PdRhSr3 (P2_1/c) / DFT (r2SCAN) / DOS at the Fermi level: 0.46 per eV per atom
Al2CaGe2 (P-3m1) / DFT (r2SCAN) / bulk elastic modulus: 64 GPa
Rb5CsO2 (Amm2) / r2SCAN+rVV10 / mean Bader charge on cesium atoms: 0.54 e / mean Bader charge on rubidium atoms: 0.48 e / mean Bader charge on oxygen atoms: -1.47 e
AlPtCaSr (R3m) / r2SCAN+rVV10 / λ_dip (reflectance): 510 nm / reflectance at the dip: 49 %